ScGe₂(010) deposited on Sr₃Ti₂O₇(001), lattice match 2 by r²SCAN+rVV10 with HSE06 band edges (remark: this method failed a lab check: a barrier's change between two metals on one substrate) → n-type SBH -0.0323 eV, p-type SBH 3.48 eV
Si(111) contacted by Hf₃Si₂, with Ca segregated at the interface by r²SCAN with HSE06 band edges (remark: this method failed its lab check) → n-type SBH 0.48 eV, p-type SBH 0.64 eV
Ag(111) on GeO2(0001) (quartz structure) by r²SCAN+rVV10 with HSE06 band edges → n-type SBH 0.370 eV
Nb(110)/WSe₂ monolayer by r²SCAN+rVV10 with HSE06 band edges (remark: this method failed a lab check: a barrier's change between two contacts, against spectra) → n-type SBH 0.731 eV, p-type SBH 1.02 eV
TiSi₂(001) (Cmcm) deposited on AlWO₄(201̄) by r²SCAN+rVV10 with HSE06 band edges (remark: this method failed a lab check: a barrier's change between two metals on one substrate) → n-type SBH 0.343 eV, p-type SBH 1.99 eV
Zr5Ge3 on Si(110) by r²SCAN with HSE06 band edges → n-type SBH 0.163 eV, p-type SBH 0.956 eV
c-BN(110) contacted by YPt₂ by r²SCAN with HSE06 band edges (remark: this method failed its lab check) → n-type SBH 2.90 eV, p-type SBH 2.89 eV
Fm-3m Cu(100) on Pa-3 RuS2(100) by r²SCAN+rVV10 with HSE06 band edges (remark: this method failed a lab check: a barrier's change between two metals on one substrate) → n-type SBH 0.170 eV, p-type SBH 1.58 eV
amorphous Al₂Mg₂O₅/GaN interface by r²SCAN with hybrid band edges (remark: a learned potential made the glass; this method failed a lab check: barrier for electrons) → electron barrier height 1.883 eV
Cu2As on InAlP2(110) by r²SCAN with HSE06 band edges (remark: this method failed its lab check) → n-type SBH 1.24 eV, p-type SBH 0.99 eV
Im-3m Nb(110) on Pnma Ca2Sn(100) by r²SCAN+rVV10 with HSE06 band edges (remark: this method failed a lab check: a barrier's change between two metals on one substrate) → n-type SBH 0.0476 eV, p-type SBH 0.332 eV
P42/mnm RuO2(110) on Pmn21 Ag3AsS4(010) by r²SCAN+rVV10 with HSE06 band edges (remark: this method failed a lab check: a barrier's change between two metals on one substrate) → n-type SBH 0.564 eV, p-type SBH 1.02 eV